At the DFT (r2SCAN) level, PbLu2Te4 (P2/m) (temperature: 600, carriers: electrons, doping: 19) shows a thermoelectric power factor (PF) anisotropy ratio, best/worst axis, with electron doping optimised for the best axis (AMSET, T = 600 K) of 2.1, a ZT at optimal n-type doping (T = 600 K, assumed κ_L) of 0.61, an electron DP constant of 1.9 eV and a clamped-ion permittivity ε_∞ used for AMSET transport calculations of 9.6.